DFT results

Nb2 Pd1 S4 Se2 (C2/m)
functional: r2SCAN+rVV10
single-layer thickness (outermost atoms, center to center): 3.54 Å
bulk interlayer spacing: 5.98 Å
closest atomic contact between neighboring layers: 3.47 Å

GeSiAsP (P3m1)
functional: r2SCAN+rVV10
single-layer thickness (outermost atoms, center to center): 4.49 Å
monolayer strain on release from the crystal: -0.3 %
bulk interlayer spacing: 7.77 Å
closest atomic contact between neighboring layers: 3.90 Å

At1 Lu1 S1 (Pmmn)
functional: r2SCAN+rVV10
single-layer thickness (outermost atoms, center to center): 6.70 Å
bulk interlayer spacing: 9.38 Å
closest atomic contact between neighboring layers: 4.29 Å

Al1 As1 S1 Si1 (P3m1)
functional: r2SCAN+rVV10
single-layer thickness (outermost atoms, center to center): 4.52 Å
monolayer strain on release from the crystal: -0.1 %
bulk interlayer spacing: 7.88 Å
closest atomic contact between neighboring layers: 3.98 Å

P1 Si1 (R3m)
functional: r2SCAN+rVV10
single-layer thickness (outermost atoms, center to center): 4.36 Å
monolayer strain on release from the crystal: 0.0 %
bulk interlayer spacing: 7.69 Å
closest atomic contact between neighboring layers: 3.90 Å

TiVBi (I4/mmm)
functional: r2SCAN+rVV10
single-layer thickness (outermost atoms, center to center): 7.53 Å
monolayer strain on release from the crystal: 0.7 %
bulk interlayer spacing: 11.45 Å
closest atomic contact between neighboring layers: 3.78 Å

Cr1 Ga2 S4 (P-1)
functional: r2SCAN+rVV10
single-layer thickness (outermost atoms, center to center): 9.04 Å
monolayer strain on release from the crystal: 0.0 %
bulk interlayer spacing: 12.19 Å
closest atomic contact between neighboring layers: 3.79 Å

Al1 O8 Te2 V1 (P21/c)
functional: r2SCAN+rVV10
single-layer thickness (outermost atoms, center to center): 6.41 Å
bulk interlayer spacing: 7.21 Å
closest atomic contact between neighboring layers: 2.70 Å